Calculated properties

DFT-r2SCAN run on rhombohedral Mg2Pd3Sn in R-3m, No. 166 finished: first-neighbor distance r(Pd–Sn) = 2.60 Å, first-neighbor distance r(Mg–Pd) = 3.02 Å
r²SCAN+rVV10 run on monoclinic CrS5SeTa2 in Cm, No. 8 finished: first-neighbor distance r(Cr–S) = 2.40 Å, first-neighbor distance r(Ta–S) = 2.45 Å, first-neighbor distance r(Cr–Se) = 2.53 Å